Simulation summary

At the vdW-DF3-opt2 level, stannous telluride [Pnma] shows a unit cell volume (8 atoms) of 255.0 Å³ and a volume per atom of 31.88 Å³.
According to r2SCAN+rVV10, RbSb4O6Cl [P6/mmm] has a cell volume (12 atoms) of 262.8 Å³ and a volume per atom of 21.90 Å³.
According to r²SCAN, Y6Pd2Sn [Immm] has a cell volume of 975.6 Å³ and a number of formula units Z of 4.
At the r²SCAN level, Co3Al4 [I4/mmm] (remark: doubtful) shows a unit cell volume of 175.7 Å³ and a number of formula units Z of 2.
At the r2SCAN+D3(BJ) level, YCuSi [Cmcm] shows a unit-cell volume (Z = 4) of 219.2 Å³.
At the r²SCAN level, barium gadolinium niobate double perovskite [I4/m] shows a volume of the conventional unit cell of 307.4 Å³ and a number of formula units Z of 2.
According to PET-OMat-S+D3(BJ) (machine-learned potential), cubic gallium mononitride has a unit-cell volume of 92.11 Å³ and a number of formula units Z of 4.
At the SevenNet-0 (machine-learned potential) level, RbLiO [Pnma] shows a cell volume V (12 atoms) of 216.2 Å³.